First-principles data

1. AgO (silver(I,III) oxide) [P4_2/mmc]: BLYP lowest zone-centre optic mode frequency (negative when imaginary) 117.1 cm⁻¹
2. SnSi6C [P-42m]: GFN1-xTB (tight binding) lowest zone-centre optic mode frequency (negative when imaginary) 21.42 cm⁻¹
3. BiCa2SbO6 [R-3]: vdW-DF lowest zone-centre optic mode frequency (negative when imaginary) 112.4 cm⁻¹
4. KNaPb2Br6 [R3], +1.6% uniaxial strain along [1-100]: r²SCAN lowest zone-centre optic mode frequency (negative when imaginary) 39.16 cm⁻¹, ⟨ε∞⟩ 3.798, zero-frequency electronic refractive index (directional average) 1.949
5. Mg6SSe2Te3 [Pm], +1.2% biaxial strain in the (100) plane: r²SCAN lowest zone-centre optic mode frequency (negative when imaginary) 42.34 cm⁻¹, ⟨ε∞⟩ 4.626, zero-frequency electronic refractive index (directional average) 2.151
6. C2F6O3 [P-1], at 4.5 GPa: PET-OMat-S+D3(BJ) (machine-learned potential) lowest zone-centre optic mode frequency (negative when imaginary) 59.37 cm⁻¹
7. InTi2 [Cmcm], -2.25% biaxial strain in (001), no Poisson relaxation: GGA-PBEsol lowest zone-centre optic mode frequency (negative when imaginary) 27.98 cm⁻¹
8. BiP3O4F4 [P1]: r2SCAN+D3(BJ) lowest zone-centre optic mode frequency (negative when imaginary) 52.49 cm⁻¹
9. CoIrVGe [P4mm]: GGA-PBEsol lowest zone-centre optic mode frequency (negative when imaginary) 79.05 cm⁻¹
10. Ga4Ta4Sc3Hf [I4mm], uniaxial strain ∥ [100]: -4.5%: SevenNet-0 (machine-learned potential) lowest zone-centre optic mode frequency (negative when imaginary) 25.04 cm⁻¹
11. YSeF (yttrium fluoroselenide) [P4/nmm]: GGA-PBEsol lowest zone-centre optic mode frequency (negative when imaginary) -137.6 cm⁻¹
12. ordered Sc0.5Al0.5N [R3m], at 3 GPa: GGA-PBEsol lowest zone-centre optic mode frequency (negative when imaginary) 158.2 cm⁻¹, κl,avg (300 K) 80.61 W/m-K, in-plane (⊥ c) lattice thermal conductivity at 300 K 95.44 W/m-K, κL,c(300 K) 50.96 W/m-K, isotopically pure lattice thermal conductivity κ_pure at 300 K, averaged over x, y and z 80.67 W/m-K